r²SCAN predicts that Ti5Pd4Zn intermetallic in Pmmm has a ρ × λ (worst axis) of 15.7 ×10⁻¹⁶ Ω m².